Simulation summary

crystal & symmetry & system & method & remark & result & experiment \\
\hline
CdSnS3 & Pnma & - & DFT-PBEsol & - & min. optical phonon freq. at Γ (imag. as negative) -94.24 1/cm & - \\
Mg4CuZn & I422 & - & DFT-PBEsol & - & min. optical phonon freq. at Γ (imag. as negative) 123.3 1/cm; phonon contribution to the basal-plane electrical resistivity at 300 K 5.090 micro-ohm cm; c-axis ρ_e-ph at 300 K 5.563 micro-ohm cm; electron-phonon mass enhancement parameter λ 0.235; electron mean free path at 300 K 22.55 nm & - \\
AlBNP & Pmc21 & +1.5% biaxial strain in the (100) plane & DFT-PBEsol & - & min. optical phonon freq. at Γ (imag. as negative) 162.3 1/cm; average lattice thermal conductivity at 300 K 57.66 W/(m K); direction-averaged lattice contribution to the thermal conductivity at 300 K with every element isotopically pure 58.33 W/(m K) & - \\
LaSe2 & Immm & ε_biax = +1.5% in the (010) plane & DFT-PBEsol & - & min. optical phonon freq. at Γ (imag. as negative) -26.08 1/cm & - \\
Mg2PbI6 & C2/m & - & optPBE-vdW & - & min. optical phonon freq. at Γ (imag. as negative) 25.15 1/cm & - \\
C20H18 & C2 & pressure: 1.5 GPa & rVV10 & - & min. optical phonon freq. at Γ (imag. as negative) 53.67 1/cm & - \\
SrHOBr & P63mc & - & SevenNet-l3i5 (machine-learned potential) & - & min. optical phonon freq. at Γ (imag. as negative) 37.31 1/cm & - \\
MgS & P63mc & pressure: 10 GPa & DFT-PBEsol & - & min. optical phonon freq. at Γ (imag. as negative) 14.89 1/cm; direction-averaged optical dielectric constant 4.213; n_∞ (orientational average) 2.053; n_e − n_o 0.004 & MgS (Fm-3m) at ambient pressure: refractive index = 2.271 (at 589 nm, 298 K); MgS (rock-salt, Fm-3m) at ambient pressure: electronic permittivity = 5.11 \\
Na2SrSbF & P4/mmm & - & DFT-PBEsol & - & min. optical phonon freq. at Γ (imag. as negative) 77.71 1/cm & - \\
HfFeIrZn & F-43m & - & DFT-r2SCAN & doubtful: the run may have ended in a false, metastable or unconverged electronic or spin state & min. optical phonon freq. at Γ (imag. as negative) 51.94 1/cm & - \\
RbKAuAs & P21/m & ε_biax = -2.25% in the (010) plane & DFT-PBEsol & - & min. optical phonon freq. at Γ (imag. as negative) 39.40 1/cm & - \\
ZrTaSe2Te2 & P3m1 & - & r2SCAN+rVV10 & - & min. optical phonon freq. at Γ (imag. as negative) 23.43 1/cm & - \\
NiWO4 & P2/c & ε_biax = -1.5% in the (100) plane & DFT-PBEsol & not the ground state & min. optical phonon freq. at Γ (imag. as negative) 101.0 1/cm & - \\
Li4SrSb2 & R-3m & +3% shear, axes [1-100] and [0001] & DFT-PBEsol & - & min. optical phonon freq. at Γ (imag. as negative) 64.77 1/cm & - \\
CO2 & P42/mnm & pressure: 6 GPa & SevenNet-0+D3(BJ) (machine-learned potential) & - & min. optical phonon freq. at Γ (imag. as negative) 141.8 1/cm & - \\
1T-VTe2 & P-3m1 & +6.75% shear, axes [1-100] and [11-20] & rVV10 & - & min. optical phonon freq. at Γ (imag. as negative) 95.75 1/cm & - \\
ordered Sc0.5Al0.5N & P4/mmm & pressure: 1.5 GPa & DFT-r2SCAN & - & min. optical phonon freq. at Γ (imag. as negative) 158.9 1/cm & - \\
IrSiS & P21/c & - & DFT-PBEsol & - & min. optical phonon freq. at Γ (imag. as negative) 116.6 1/cm; direction-averaged optical dielectric constant 14.87; average lattice thermal conductivity at 300 K 33.31 W/(m K); direction-averaged lattice contribution to the thermal conductivity at 300 K with every element isotopically pure 33.70 W/(m K); n_∞ (orientational average) 3.856 & - \\
Al4TiSnO10 & Amm2 & - & PBE0-1/3 & - & min. optical phonon freq. at Γ (imag. as negative) 137.7 1/cm & - \\
AgPt2Zn & I-4m2 & - & PET-OMat-S (machine-learned potential) & - & min. optical phonon freq. at Γ (imag. as negative) 94.47 1/cm & - \\
PdAlTe4 & C2/m & -0.8% biaxial strain in the (001) plane & DFT-PBEsol & - & min. optical phonon freq. at Γ (imag. as negative) 61.21 1/cm & - \\
ZnAc2O4 & I4/mmm & - & DFT-PBEsol & - & min. optical phonon freq. at Γ (imag. as negative) 52.84 1/cm & - \\
Bi2Ti4O11 & C2/m & +1% uniaxial strain along [010], other dimensions held & PET-OMAD-S (machine-learned potential) & - & min. optical phonon freq. at Γ (imag. as negative) -43.91 1/cm & - \\
CaZrHf2O7 & C2 & +2% biaxial strain in the (001) plane & PET-MAD-S 1.6 (machine-learned potential) & - & min. optical phonon freq. at Γ (imag. as negative) 53.97 1/cm & - \\